Calculated properties

When triclinic LiCo(PO₄)F in P1̄, No. 2 is calculated with r2SCAN+U shifted to the HSE06 gap, the refractive index at 53° from [001] at a wavelength of 589 nm is 1.76, the index of refraction at 8° to the b-axis for a wavelength of 589 nm is 2.05 and the refractive index n at 35° from [100] (λ = 589 nm) is 2.20.